Calculated properties

[r2SCAN] La2PdSi3 in Fmmm: shear modulus = 59.2 GPa, Young's modulus = 147 GPa, Poisson ratio = 0.24, density = 5.88 g/cm³, hydrostatic bulk modulus = 93.9 GPa, universal anisotropy index = 0.14
[r2SCAN] Ag2Au8In in C2/m: shear modulus = 21.9 GPa, Young's modulus = 61.9 GPa, Poisson ratio = 0.42, density = 15.4 g/cm³, hydrostatic bulk modulus = 123 GPa, universal anisotropy index = 1.5
[r2SCAN] Sc₄AsTe₃ in I4/mmm, no. 139: shear modulus = 38.5 GPa, Young's modulus = 97.3 GPa, Poisson ratio = 0.26, density = 5.42 g/cm³, hydrostatic bulk modulus = 68.1 GPa, universal anisotropy index = 1.1
[r2SCAN] ZrRhIrPt in Pmmm, no. 47: shear modulus = 146 GPa, Young's modulus = 368 GPa, Poisson ratio = 0.26, density = 15.5 g/cm³, hydrostatic bulk modulus = 256 GPa, universal anisotropy index = 0.26
[r2SCAN] Zr₃S₄ in Cmmm, no. 65: shear modulus = 50.6 GPa, Young's modulus = 131 GPa, Poisson ratio = 0.29, density = 4.84 g/cm³, hydrostatic bulk modulus = 103 GPa, universal anisotropy index = 2.2
[r2SCAN+U] MgZnNiTi₃O₉ in P3, no. 143: shear modulus = 82 GPa, Young's modulus = 214 GPa
[r2SCAN+rVV10] Y6MoSb2 in P-62m: shear modulus = 38.6 GPa, Young's modulus = 95.9 GPa, Poisson ratio = 0.24, density = 5.80 g/cm³, hydrostatic bulk modulus = 61.1 GPa
[r2SCAN] PbCdRu2O7 in Imma: shear modulus = 90 GPa, Young's modulus = 228 GPa